Calculated properties

crystal	space group	method	result
Ca-Au-In compound CaAu6In	Amm2	r²SCAN	formation energy relative to the convex hull 70 meV/atom; crystal binding energy relative to isolated atoms 3.47 eV/atom; DOS at the Fermi level 0.33 per eV per atom; Sommerfeld constant without mass enhancement 6.16 mJ/(mol K²); mass density 14.38 g/cm³; DFT+SOC formation energy -0.334 eV/atom
Ba2ScSnO6	Fm-3m	r²SCAN	formation energy relative to the convex hull 24 meV/atom; crystal binding energy relative to isolated atoms 5.63 eV/atom; DOS at the Fermi level 0.53 per eV per atom; Sommerfeld constant without mass enhancement 12.6 mJ/(mol K²); mass density 6.17 g/cm³; DFT+SOC formation energy -2.782 eV/atom
Ba-Ca-Zn compound Ba3CaZn3	Cmcm	r²SCAN	formation energy relative to the convex hull 85 meV/atom; crystal binding energy relative to isolated atoms 1.92 eV/atom; DOS at the Fermi level 0.91 per eV per atom; Sommerfeld constant without mass enhancement 15.05 mJ/(mol K²); mass density 4.19 g/cm³
V3Ni4Si4	Immm	r²SCAN	formation energy relative to the convex hull 54 meV/atom; crystal binding energy relative to isolated atoms 5.20 eV/atom; DOS at the Fermi level 0.38 per eV per atom; Sommerfeld constant without mass enhancement 9.9 mJ/(mol K²); mass density 6.08 g/cm³